| Crystal | Space group | System | Theory | Remark | Result |
|---|---|---|---|---|---|
| cubic Sc2O3 | Ia-3 | interstitial C | r2SCAN with HSE06 band edges | further charges may be stable | E(0/+1) - E_VBM 3.65 eV; E_CBM - E(0/+1) 2.05 eV |
| epsilon-Cu₃Sn | #59 | - | r2SCAN with the coupling to phonons | - | electronic heat capacity coefficient γ_el (r2SCAN functional) 3.03 mJ/(mol K²) |